DFT results

AlH4 in P-31m; r2SCAN+rVV10; E_above_hull: 47 meV/atom; cohesive energy (E_coh): 2.63 eV atom⁻¹; density: 0.87 g/cm^3
PS2 in #5; r2SCAN+rVV10; E_above_hull: 98 meV/atom; cohesive energy (E_coh): 3.35 eV atom⁻¹; density: 2.29 g/cm^3
Ba2CdUS5 in #36; r2SCAN+rVV10; E_above_hull: 2 meV/atom; cohesive energy (E_coh): 4.93 eV atom⁻¹; density: 5.43 g/cm^3; formation enthalpy with spin-orbit coupling: -1.916 eV atom⁻¹
UTe2Br2 in #12; r2SCAN+rVV10; E_above_hull: 22 meV/atom; cohesive energy (E_coh): 3.94 eV atom⁻¹; density: 6.38 g/cm^3; formation enthalpy with spin-orbit coupling: -1.136 eV atom⁻¹